Simulation summary

## PbSe3Sn2 (P-3m1, trigonal)
r2SCAN+rVV10 results
asymmetry parameter of the electric field gradient at Pb: 0.00
principal EFG component Vzz at the Sn site: 0.17 ×10²¹ V/m²
asymmetry parameter of the electric field gradient at Sn: 0.00

## Br6LiNpRb (P-31c, trigonal)
r2SCAN+U results
asymmetry parameter of the electric field gradient at Br: 0.60
magnitude of the Br quadrupole coupling constant: 80.6 MHz
highest Br NQR frequency: 42.7 MHz

## F6LiRb2Yb (Fm-3m, cubic)
r²SCAN results
asymmetry parameter of the electric field gradient at F: 0.09

## LaCuAu (P-6m2)
r²SCAN results
asymmetry parameter of the electric field gradient at La: 0.00
principal EFG component Vzz at the Cu site: 6.89 ×10²¹ V/m²
asymmetry parameter of the electric field gradient at Cu: 0.00

## pyrochlore Co2F6Hg2S
r2SCAN+U results
asymmetry parameter of the electric field gradient at F: 0.50

## NaNi(CO3)2 (R-3)
r2SCAN+U results
asymmetry parameter of the electric field gradient at C: 0.00
principal EFG component Vzz at the O site: 10.5 ×10²¹ V/m²
asymmetry parameter of the electric field gradient at O: 0.47
magnitude of the O quadrupole coupling constant: 6.48 MHz
highest O NQR frequency: 1.87 MHz

## K2PtCl6-type Br6H8N2Re
r2SCAN+rVV10 results
asymmetry parameter of the electric field gradient at Br: 0.00
magnitude of the Br quadrupole coupling constant: 232 MHz
highest Br NQR frequency: 116 MHz